Calculated properties

Within r2SCAN+rVV10, the barium nickel phosphide Ba₂NiP₂ (space group C2/m) is found to have a C46 of 5.7 GPa.
Within DFT (r2SCAN), CaLaPd₂ intermetallic (space group Amm2) is found to have a C44 of 21.0 GPa, a C55 of 33.5 GPa and a C66 of 26.3 GPa.
SrFe2O4 (space group P21/c) was studied in r2SCAN+U, where its C46 equals -2.2 GPa.
the thallium zirconium sulfide Tl₂ZrS₃ (space group P2₁/m) was studied in r2SCAN+rVV10, where its C44 equals 23.3 GPa, its C55 equals 24.4 GPa, its C66 equals 15.6 GPa, its C15 equals 6.1 GPa, its C25 equals -10.3 GPa and its C35 equals 4.2 GPa.
Within r2SCAN+rVV10, La6P3TeS2 (space group C2/m) is found to have a C44 of 76.6 GPa, a C55 of 35.8 GPa, a C66 of 30.7 GPa, a C15 of 22.2 GPa, a C25 of -11.4 GPa and a C35 of -8.8 GPa.
Within r2SCAN+U, the cesium nickel palladium fluoride CsNiPdF₅ (space group Imma) is found to have a C11 of 45.7 GPa, a C12 of 42.2 GPa, a C13 of 27.1 GPa, a C22 of 129 GPa, a C23 of 49.7 GPa and a C33 of 95.2 GPa.
the strontium lanthanum titanium oxide Sr₃LaTi₂O₈ (space group P1) was studied in r2SCAN+U, where its C45 equals -0.2 GPa, its C46 equals -6.1 GPa and its C56 equals 9.2 GPa.
Er₂O₂Se (space group P3̄m1) was studied in DFT (r2SCAN), where its C11 equals 215 GPa, its C12 equals 89.6 GPa, its C13 equals 78.0 GPa, its C33 equals 224 GPa, its C44 equals 84.6 GPa and its C14 equals 2.5 GPa.
Within DFT (r2SCAN), Ag₃(PO₄)₂ (space group P1̄) is found to have a C11 of 97.1 GPa, a C12 of 53.0 GPa, a C13 of 60.0 GPa, a C22 of 81.9 GPa, a C23 of 44.7 GPa and a C33 of 149 GPa.
Within DFT (r2SCAN), VPd₂Au intermetallic (space group Pmmm) is found to have a C11 of 232 GPa, a C12 of 150 GPa, a C13 of 111 GPa, a C22 of 237 GPa, a C23 of 148 GPa and a C33 of 258 GPa.
Within DFT (r2SCAN), BiNb2O6 (space group C2/m) is found to have a C46 of 8.2 GPa.
Sc₆SiAs₂Se₃ (space group C2/m) was studied in DFT (r2SCAN), where its C11 equals 185 GPa, its C12 equals 34.7 GPa, its C13 equals 37.3 GPa, its C22 equals 160 GPa, its C23 equals 65.7 GPa and its C33 equals 156 GPa.
MoNi₂ intermetallic (space group Cmcm) was studied in DFT (r2SCAN), where its C44 equals 44.6 GPa, its C55 equals 96.0 GPa and its C66 equals 96.1 GPa.
the niobium cobalt aluminum silicide Nb₃CoAl₃Si₂ (space group P6̄2m) was studied in DFT (r2SCAN), where its C11 equals 277 GPa, its C12 equals 133 GPa, its C13 equals 137 GPa, its C33 equals 253 GPa and its C44 equals 128 GPa.
Within DFT (r2SCAN), Mn2Co3Si (space group Cmmm) is found to have a C44 of 161 GPa, a C55 of 165 GPa and a C66 of 85.5 GPa.
the yttrium ruthenium silicide Y₃Ru₄Si₁₂ (space group Cmce) was studied in DFT (r2SCAN), where its C44 equals 97.4 GPa, its C55 equals 98.1 GPa and its C66 equals 95.6 GPa.
Within DFT (r2SCAN), Sb2O5 (space group C2/c) is found to have a C44 of 158 GPa, a C55 of 68.0 GPa, a C66 of 82.9 GPa, a C15 of 5.4 GPa, a C25 of -15.5 GPa and a C35 of -24.3 GPa.
Within DFT (r2SCAN), Zr₃Ir₂Sn₃ intermetallic (space group P6̄2m) is found to have a C11 of 217 GPa, a C12 of 95.8 GPa, a C13 of 118 GPa, a C33 of 154 GPa and a C44 of 73.5 GPa.
the barium gold germanide BaAu₂Ge₂ (space group P4/nmm) was studied in DFT (r2SCAN), where its C11 equals 115 GPa, its C12 equals 44.3 GPa, its C13 equals 60.4 GPa, its C33 equals 110 GPa, its C44 equals 37.4 GPa and its C66 equals 25.4 GPa.
the thallium lutetium telluride TlLuTe₂ (space group R3̄m) was studied in r2SCAN+rVV10, where its C11 equals 68.3 GPa, its C12 equals 17.9 GPa, its C13 equals 25.9 GPa, its C33 equals 62.2 GPa, its C44 equals 30.4 GPa and its C14 equals 13.0 GPa.
Within DFT (r2SCAN), Sr3Co2Sn7 (space group Cmmm) is found to have a C44 of 17.5 GPa, a C55 of 35.9 GPa and a C66 of 23.8 GPa.
Within DFT (r2SCAN), the yttrium silver selenide YAgSe₂ (space group P3̄m1) is found to have a C11 of 104 GPa, a C12 of 43.6 GPa, a C13 of 37.9 GPa, a C33 of 102 GPa, a C44 of 8.4 GPa and a C14 of 6.4 GPa.
Within DFT (r2SCAN), Mg2TiRh4Ge (space group P4/mmm) is found to have a C11 of 287 GPa, a C12 of 115 GPa, a C13 of 141 GPa, a C33 of 252 GPa, a C44 of 82.2 GPa and a C66 of 91.8 GPa.
HfZr3Sn2N2 (space group P3m1) was studied in DFT (r2SCAN), where its C11 equals 237 GPa, its C12 equals 84.8 GPa, its C13 equals 115 GPa, its C33 equals 261 GPa, its C44 equals 93.6 GPa and its C14 equals 0.1 GPa.
Ti2TaVC4 (space group P2/m) was studied in DFT (r2SCAN), where its C46 equals 16.9 GPa.
Within DFT (r2SCAN), Ca2InSn (space group P21/m) is found to have a C46 of 1.5 GPa.
Within DFT (r2SCAN), Na₃MoO₄F (space group Pnma) is found to have a C44 of 27.5 GPa, a C55 of 22.4 GPa and a C66 of 17.7 GPa.
Within DFT (r2SCAN), L21 Co₂FeAl is found to have a C11 of 306 GPa, a C12 of 154 GPa and a C44 of 164 GPa.
BaRh2Bi2 (space group P21/m) was studied in r2SCAN+rVV10, where its C46 equals -8.0 GPa.
Within DFT (r2SCAN), the magnesium hafnium phosphide MgHf₂P₃ (space group P3̄m1) is found to have a C11 of 217 GPa, a C12 of 59.2 GPa, a C13 of 65.7 GPa, a C33 of 192 GPa, a C44 of 71.4 GPa and a C14 of 17.1 GPa.
the sodium aluminum arsenide Na₃AlAs₂ (space group Ibam) was studied in DFT (r2SCAN), where its C11 equals 28.4 GPa, its C12 equals 20.9 GPa, its C13 equals 14.1 GPa, its C22 equals 53.4 GPa, its C23 equals 21.7 GPa and its C33 equals 47.3 GPa.
Within DFT (r2SCAN), PtSi₃P₂ (space group P1) is found to have a C45 of -9.3 GPa, a C46 of -23.7 GPa and a C56 of 6.7 GPa.